Simulation summary

r2SCAN gives Zr3Ru (space group Cmcm, No. 63) a N(EF) of 1.15 per eV per atom.
r2SCAN predicts that PdPt6Zn2 (space group C2/m, No. 12) has a N(EF) of 0.88 per eV per atom.
r2SCAN predicts that IrPdPt3 (space group P-1, No. 2) has a N(EF) of 1.52 per eV per atom.
r2SCAN gives SrMg2Ag2 (space group I4/mmm, No. 139) a N(EF) of 0.55 per eV per atom.
r2SCAN gives Ru3Ir5 (space group I-4m2, No. 119) a N(EF) of 0.88 per eV per atom.
r2SCAN predicts that Sc3Hf2Zn3 (space group Immm, No. 71) has a N(EF) of 0.61 per eV per atom.
r2SCAN gives MgPdGa4 (space group Cmcm, No. 63) a N(EF) of 0.29 per eV per atom.
r2SCAN predicts that Ca2HfPt7P3 (space group I-4m2, No. 119) has a N(EF) of 0.32 per eV per atom.
r2SCAN predicts that Y2IrSn (space group P4/mmm) has a N(EF) of 0.62 per eV per atom.
r2SCAN predicts that Ni3ZnC (space group Pm-3m, No. 221) has a N(EF) of 0.89 per eV per atom.
r2SCAN predicts that U2Nb3Ge4 (space group Pnma, No. 62) has a N(EF) of 0.62 per eV per atom.
r2SCAN gives Li3AmP2 (space group P-3m1, No. 164) a N(EF) of 0.51 per eV per atom.
r2SCAN predicts that CrFeAl4 (space group P4/mmm) has a N(EF) of 0.10 per eV per atom.
r2SCAN predicts that Ba2PtAgZn (space group P21/m, No. 11) has a N(EF) of 0.63 per eV per atom.
r2SCAN predicts that Y2Pd3PtIn2 (space group P3m1, No. 156) has a N(EF) of 0.58 per eV per atom.
r2SCAN predicts that GdVOSe2 (space group C2/m, No. 12) has a N(EF) of 0.046 per eV per atom.